We ran MS0 on ScSeF (Cmcm) and found that its direction-averaged hole mass m_h (harmonic mean) is 0.527 mₑ. When KPuCl5 (C2/c) is calculated with r2SCAN+rVV10, the energy above the convex hull is 57 meV atom⁻¹, the crystal binding energy relative to isolated atoms is 3.76 eV per atom, the D_calc is 3.66 g/cm3 and the E_form (SOC) is -2.183 eV per atom.